First-principles data

r²SCAN + spin-orbit coupling gives K₂PtO₂ [Cmc2₁] a valence spin splitting of 19 meV and a conduction spin splitting of 27 meV. r²SCAN + spin-orbit coupling gives Bi₂Te₂Se [P2₁/m] a valence spin splitting of 0.00 meV, a valence spin splitting coefficient α of 0.00 eV Å, a conduction spin splitting of 0.00 meV and a conduction spin splitting coefficient α of 0.00 eV Å. r²SCAN + spin-orbit coupling gives C₁₀H₁₀Cl₆OZr [P1̄] a valence spin splitting of 0.00 meV, a valence spin splitting coefficient α of 0.00 eV Å, a conduction spin splitting of 0.00 meV and a conduction spin splitting coefficient α of 0.00 eV Å. r²SCAN + spin-orbit coupling predicts that Rb₃Sc₃TiSe₈ [R3̄m] has a valence spin splitting of 0.00 meV, a valence spin splitting coefficient α of 0.00 eV Å, a conduction spin splitting of 0.00 meV and a conduction spin splitting coefficient α of 0.00 eV Å. r²SCAN + spin-orbit coupling predicts that Cs3RbTl2F6 [C2/m] has a valence spin splitting of 0.00 meV, a valence spin splitting coefficient α of 0.00 eV Å, a conduction spin splitting of 0.00 meV and a conduction spin splitting coefficient α of 0.00 eV Å. r²SCAN + spin-orbit coupling predicts that Be₂GeO₄ [R3̄] has a valence spin splitting of 0.00 meV, a valence spin splitting coefficient α of 0.00 eV Å, a conduction spin splitting of 0.00 meV and a conduction spin splitting coefficient α of 0.00 eV Å. r²SCAN + spin-orbit coupling predicts that C₉H₁₈N₄O₆ [P1] has a valence spin splitting of 5 meV and a conduction spin splitting of 0.00 meV. r²SCAN + spin-orbit coupling predicts that CsHSO₄ [P2₁/c] has a valence spin splitting of 0.00 meV, a valence spin splitting coefficient α of 0.00 eV Å, a conduction spin splitting of 0.00 meV and a conduction spin splitting coefficient α of 0.00 eV Å. r²SCAN + spin-orbit coupling predicts that KTlIn₂Cl₄ [P2/m] has a valence spin splitting of 0.00 meV, a valence spin splitting coefficient α of 0.00 eV Å, a conduction spin splitting of 0.00 meV and a conduction spin splitting coefficient α of 0.00 eV Å. r²SCAN + spin-orbit coupling gives Ti₂Co₂BiSb [Pm] a valence spin splitting of 0.00 meV, a valence spin splitting coefficient α of 0.07 eV Å, a conduction spin splitting of 8 meV and a conduction spin splitting coefficient α of 0.12 eV Å. r²SCAN + spin-orbit coupling gives Na₂LiGaAs₂ [Cmce] a valence spin splitting of 0.00 meV, a valence spin splitting coefficient α of 0.00 eV Å, a conduction spin splitting of 0.00 meV and a conduction spin splitting coefficient α of 0.00 eV Å. r²SCAN + spin-orbit coupling predicts that Sr₅V₃O₁₂Cl [P6₃/m] has a valence spin splitting of 0.00 meV, a valence spin splitting coefficient α of 0.00 eV Å, a conduction spin splitting of 0.00 meV and a conduction spin splitting coefficient α of 0.00 eV Å. r²SCAN + spin-orbit coupling gives KSr2InBr6 [R3] a valence spin splitting of 6 meV, a conduction spin splitting of 0.00 meV and a conduction spin splitting coefficient α of 0.07 eV Å. r²SCAN + spin-orbit coupling gives ordered W₀.₈₇₅Mo₀.₁₂₅Se₂ [P6̄m2] a valence spin splitting of 0.00 meV and a conduction spin splitting of 16 meV. r²SCAN + spin-orbit coupling predicts that CaTiF₆ [C2/m] has a valence spin splitting of 0.00 meV, a valence spin splitting coefficient α of 0.00 eV Å, a conduction spin splitting of 0.00 meV and a conduction spin splitting coefficient α of 0.00 eV Å. r²SCAN + spin-orbit coupling gives C₂₁H₁₄BrNO [P1̄] a valence spin splitting of 0.00 meV, a valence spin splitting coefficient α of 0.00 eV Å, a conduction spin splitting of 0.00 meV and a conduction spin splitting coefficient α of 0.00 eV Å. r²SCAN + spin-orbit coupling predicts that SrSnSe₃ [Pnma] has a valence spin splitting of 0.00 meV, a valence spin splitting coefficient α of 0.00 eV Å, a conduction spin splitting of 0.00 meV and a conduction spin splitting coefficient α of 0.00 eV Å. r²SCAN + spin-orbit coupling gives Ba₄GeAs₄ [P4̄3n] a valence spin splitting of 0.00 meV and a conduction spin splitting of 0.00 meV. r²SCAN + spin-orbit coupling predicts that Ra₂LaPaO₆ [C2/m] has a valence spin splitting of 0.00 meV, a valence spin splitting coefficient α of 0.00 eV Å, a conduction spin splitting of 0.00 meV and a conduction spin splitting coefficient α of 0.00 eV Å. r²SCAN + spin-orbit coupling gives C5H7Cl3N2O [P21/c] a valence spin splitting of 0.00 meV, a valence spin splitting coefficient α of 0.00 eV Å, a conduction spin splitting of 0.00 meV and a conduction spin splitting coefficient α of 0.00 eV Å. r²SCAN + spin-orbit coupling gives CsNaTiBr6 [P312] a valence spin splitting of 1 meV and a conduction spin splitting of 0.00 meV. r²SCAN + spin-orbit coupling gives ZrPN₃ [C2/c] a valence spin splitting of 0.00 meV, a valence spin splitting coefficient α of 0.00 eV Å, a conduction spin splitting of 0.00 meV and a conduction spin splitting coefficient α of 0.00 eV Å. r²SCAN + spin-orbit coupling predicts that SrLa₂SnO₆ [R3] has a valence spin splitting of 5 meV, a valence spin splitting coefficient α of 0.09 eV Å and a conduction spin splitting of 0.00 meV. r²SCAN + spin-orbit coupling gives C18H14ClN3 [P-1] a valence spin splitting of 0.00 meV, a valence spin splitting coefficient α of 0.00 eV Å, a conduction spin splitting of 0.00 meV and a conduction spin splitting coefficient α of 0.00 eV Å. r²SCAN + spin-orbit coupling gives Na₄SnS₄ [P4̄2₁c] a valence spin splitting of 0.00 meV and a conduction spin splitting of 0.00 meV. r²SCAN + spin-orbit coupling gives TlAlS₂ [C2/c] a valence spin splitting of 0.00 meV, a valence spin splitting coefficient α of 0.00 eV Å, a conduction spin splitting of 0.00 meV and a conduction spin splitting coefficient α of 0.00 eV Å. r²SCAN + spin-orbit coupling gives C14H12CdO8S [P2/c] a valence spin splitting of 0.00 meV, a valence spin splitting coefficient α of 0.00 eV Å, a conduction spin splitting of 0.00 meV and a conduction spin splitting coefficient α of 0.00 eV Å. r²SCAN + spin-orbit coupling gives Ba₂SiSe₂S₂ [P2₁/m] a valence spin splitting of 0.00 meV, a valence spin splitting coefficient α of 0.00 eV Å, a conduction spin splitting of 0.00 meV and a conduction spin splitting coefficient α of 0.00 eV Å. r²SCAN + spin-orbit coupling gives Rb6CaI8 [R-3] a valence spin splitting of 0.00 meV, a valence spin splitting coefficient α of 0.00 eV Å, a conduction spin splitting of 0.00 meV and a conduction spin splitting coefficient α of 0.00 eV Å. r²SCAN + spin-orbit coupling predicts that C₁₀H₁₄Cu₂I₂N₄Se₂ [P2₁/c] has a valence spin splitting of 0.00 meV, a valence spin splitting coefficient α of 0.00 eV Å, a conduction spin splitting of 0.00 meV and a conduction spin splitting coefficient α of 0.00 eV Å. r²SCAN + spin-orbit coupling predicts that Rb2K3Br5 [C2/m] has a valence spin splitting of 0.00 meV, a valence spin splitting coefficient α of 0.00 eV Å, a conduction spin splitting of 0.00 meV and a conduction spin splitting coefficient α of 0.00 eV Å. r²SCAN + spin-orbit coupling predicts that double perovskite La₂MgZrO₆ has a valence spin splitting of 0.00 meV, a valence spin splitting coefficient α of 0.00 eV Å, a conduction spin splitting of 0.00 meV and a conduction spin splitting coefficient α of 0.00 eV Å.